First-principles data

compound; symmetry; system; theory; remark; result; experimental value
NaPuCl5; C2/c; -; r2SCAN+U; -; "Pu-site μ_spin magnitude (incl. SOC) 3.70 Bohr magnetons; total spin mag. moment incl. SO coupling 3.85 μB per formula unit"; -
Tl2SiF6; Fm-3m; (111) surface; r2SCAN+rVV10; -; surface ionization potential (IP) 7.50 eV; -
Cu3NiO(PO4)2; P2_1/c; -; r2SCAN+U shifted to the HSE06 gap; -; "n(0) 1.88; electronic dielectric constant 3.53; n(589 nm) 1.93; long-wavelength refractive-index anisotropy 0.100; 589 nm birefringence 0.120; Abbe coefficient 21"; -
NbSi; P6_3/mmc; -; DFT-LDA; -; density of states within about 0.4 eV of the Fermi energy 0.611 states/eV per atom; -
V6NO; R-3; -; GGA-PBEsol; without LO-TO splitting; top zone-centre optical mode 694 cm-1; -
LaFeSi2; Cmcm; -; r²SCAN; -; "highest phonon frequency ω_max 382 cm-1; average phonon wavenumber 212 cm-1; Debye temperature from the first moment of the phonon density of states 406 K; largest gap in the vibrational density of states (VDOS) 0 cm-1; zero-point energy 39.4 meV/atom; specific heat c_v at 298 K 0.360 kJ/(kg K)"; -
Li2Hg2SnSe5; C2; temperature: 300; Boltzmann equation in PET-MAD, on a structure that the potential relaxed and DFT didn't; -; "average phonon thermal conductivity at room temperature from Boltzmann transport with an ML potential 0.46 W/m·K; lattice thermal conductivity along the most conductive direction at room temperature from the Boltzmann transport equation with a machine-learned potential 0.49 W/m·K; min. principal κ_L (300 K, BTE, MLIP) 0.41 W/m·K; lattice thermal conductivity anisotropy ratio κ_max/κ_min at room temperature (BTE, machine-learned potential) 1.20; mean lattice contribution to the thermal conductivity at room temperature with all elements monoisotopic (Boltzmann equation, machine-learnt potential) 0.46 W/m·K; average phonon linewidth-to-frequency ratio at room temperature from the Boltzmann transport equation with a machine-learned interatomic potential 6.62 %"; -
As2Se3; P21/m; -; r2SCAN+rVV10; -; "shear modulus 19.6 GPa; E 48.0 GPa; Poisson's ratio σ 0.23; D_calc 5.37 g/cm3; B 23.5 GPa; A^U 2.3"; "As2Se3 (amorphous): shear modulus 8 GPa, Poisson's ratio 0.29, density 4.62 g/cm³ (290 K), bulk modulus 14.37 GPa (298 K, adiabatic); As2Se3 (amorphous, glass): Young's modulus 18.3 GPa"
Ag2S2O7; P-1; (001) surface, ending in O over Ag; r²SCAN; -; mean in-plane tensile surface stress 0.6 N/m; -
ordered Cd0.8Zn0.2O; I4; p-type conduction; r2SCAN + SOC; The undoped crystal's own electrons and holes change the coefficient by 10 μV/K or more up to 10¹⁹ per cm³ at 300 K, up to 10²⁰ at 600 K and up to 10²⁰ at 900 K, and the second set's often at heavier doping and lower temperature too. Those values, of which some even have their sign reversed, hang on the gap, and on giving electrons and holes the same relaxation time. r2SCAN usually makes a gap too narrow. HSE06 gives these bands a gap of 1.05 eV; "600 K Seebeck coefficient when doped to 1e+18 carriers per cubic centimeter -83 μV K⁻¹; 600 K Seebeck coefficient when doped to 1e+19 carriers per cubic centimeter 19 μV K⁻¹; 600 K Seebeck coefficient when doped to 1e+20 carriers per cubic centimeter 381 μV K⁻¹; 600 K Seebeck coefficient when doped to 1e+21 carriers per cubic centimeter 237 μV K⁻¹"; -
Bi6CoO8(SO4)2; C2; -; r2SCAN+U; -; "K/μ 1.89; speed of sound (longitudinal) 3.43 km/s; shear wave velocity 1.91 km/s; average sound velocity 2.13 km/s; θ_D 259 K; glass limit of κ_lat 0.68 W/m·K"; -
SrCu2Zn4; I4/mmm; -; r²SCAN; -; "EFG tensor eigenvalue V_zz for Sr -1.93 ×10²¹ V/m²; strontium electric field gradient (EFG) asymmetry parameter 0.00; modulus of the strontium nuclear quadrupole coupling e²Qq/h 14.3 MHz; Sr NQR frequency ν_NQR (highest line) 2.38 MHz; EFG tensor eigenvalue V_zz for Cu -1.66 ×10²¹ V/m²; copper electric field gradient (EFG) asymmetry parameter 0.00"; -
TaMo3Rh2Co2; Fmm2; -; DFT-LDA; doubtful: it includes the strain energy of another functional's geometry; E_form -0.17 eV/atom; -
BaNiCuAl5; Imm2; -; r²SCAN; -; "plasma frequency 4.83 eV; v_F,rms 7.57 ×10⁵ m/s; resistivity–mean free path product (ρλ) 17.0 ×10⁻¹⁶ Ω m²; lowest plasma frequency ω_p 4.28 eV; ω_p,max 5.70 eV; resistivity–mean free path product along the best axis 12.5 ×10⁻¹⁶ Ω m²"; -
Hf6Co2N; P2_1/c; -; r²SCAN; -; "EFG tensor eigenvalue V_zz for Co 5.97 ×10²¹ V/m²; cobalt electric field gradient (EFG) asymmetry parameter 0.55; modulus of the cobalt nuclear quadrupole coupling e²Qq/h 60.6 MHz; Co NQR frequency ν_NQR (highest line) 12.6 MHz; EFG tensor eigenvalue V_zz for N -1.02 ×10²¹ V/m²; nitrogen electric field gradient (EFG) asymmetry parameter 0.53"; -
Pd7Au3; C2/m; (11-2) surface; r²SCAN; -; surface energy 1.36 J m⁻²; -